{"compound": "WPt4Ag3", "space_group": "I4/mmm", "method": "EAM (force field)", "unit-cell volume [Å³]": 252.0, "number of atoms in the cell": 16}
{"compound": "simple cubic Bi", "space_group": "Pm-3m", "method": "PET-OMat-S (machine-learned potential)", "unit-cell volume (1 atom) [Å³]": 35.26, "volume per atom [Å³]": 35.26}
{"compound": "CoFeB2", "space_group": "Amm2", "method": "PET-OMat-S (machine-learned potential)", "unit-cell volume (8 atoms) [Å³]": 62.86, "volume per atom [Å³]": 7.858}
{"compound": "Sb2Se2BrCl", "space_group": "P3m1", "method": "r2SCAN+rVV10", "unit-cell volume [Å³]": 173.6, "number of formula units Z": 1, "volume per atom [Å³]": 28.93}
{"compound": "α-Al3Ce", "method": "r²SCAN", "unit-cell volume (Z = 2) [Å³]": 169.7}
{"compound": "HgPbCaF6", "space_group": "P3m1", "method": "r²SCAN", "unit-cell volume (Z = 1) [Å³]": 134.6, "volume per atom [Å³]": 14.96}
{"compound": "InGaAlSb3", "space_group": "P3m1", "method": "RPBE", "unit-cell volume [Å³]": 199.6, "number of formula units Z": 1}
{"compound": "Ni3Pt2Co", "space_group": "C2/m", "method": "PET-OMat-S (machine-learned potential)", "unit-cell volume [Å³]": 151.8, "number of atoms in the cell": 12, "volume per atom [Å³]": 12.65}
{"compound": "ScTiBiAlO6", "space_group": "R3", "method": "GGA-PBEsol", "unit-cell volume (hexagonal axes) [Å³]": 338.8, "number of atoms in the cell": 30}
{"compound": "MgCl2", "space_group": "Fd-3m", "method": "PBE0", "unit-cell volume [Å³]": 1112, "number of atoms in the cell": 48}
{"compound": "delta′-NbN", "space_group": "P63/mmc", "method": "r²SCAN", "unit-cell volume (Z = 2) [Å³]": 42.62}
{"compound": "Cr3Si-type Mo3Si", "method": "BEEF-vdW", "unit-cell volume (8 atoms) [Å³]": 118.4}
{"compound": "güggenite (Cu2MgO3)", "method": "AM05", "unit-cell volume (Z = 2) [Å³]": 119.0}
{"compound": "AlNaS2", "space_group": "Pna21", "method": "r2SCANh", "unit-cell volume (16 atoms) [Å³]": 365.0, "volume per atom [Å³]": 22.81}
{"compound": "enargite-type Cu3PSe4", "method": "HSE", "unit-cell volume (16 atoms) [Å³]": 332.7}
{"compound": "rhombohedral Co17Th2", "method": "CHGNet 0.3.0 (machine-learned potential)", "unit-cell volume (hexagonal axes) [Å³]": 732.9, "number of formula units Z": 3}
{"compound": "C36H24Cl4N2O8", "space_group": "P-1", "method": "r2SCAN+rVV10", "unit-cell volume [Å³]": 767.4, "number of atoms in the cell": 74, "volume per atom [Å³]": 10.37}
{"compound": "ZrNiO3", "space_group": "R-3", "method": "HSE", "unit-cell volume (hexagonal axes, 30 atoms) [Å³]": 342.1, "volume per atom [Å³]": 11.40}
{"compound": "Pd3Co2", "space_group": "Cmmm", "method": "PET-OMat-S (machine-learned potential)", "unit-cell volume [Å³]": 137.7, "number of formula units Z": 2}
{"compound": "GaCoGe2", "space_group": "R-3m", "method": "r²SCAN", "unit-cell volume (hexagonal axes, 48 atoms) [Å³]": 849.6}
{"compound": "Tl2ClI", "space_group": "Amm2", "method": "rev-vdW-DF2", "unit-cell volume [Å³]": 283.9, "number of atoms in the cell": 8}
{"compound": "Ag2CaPbCl6", "space_group": "R3", "method": "vdW-DF3-opt2", "unit-cell volume (hexagonal axes, 30 atoms) [Å³]": 789.2}
{"compound": "WO3", "space_group": "P21/c", "method": "PET-OMat-S (machine-learned potential)", "remark": "doubtful", "unit-cell volume (Z = 4) [Å³]": 229.6}
{"compound": "PtCo3", "space_group": "P-6m2", "method": "r²SCAN", "unit-cell volume (4 atoms) [Å³]": 48.84}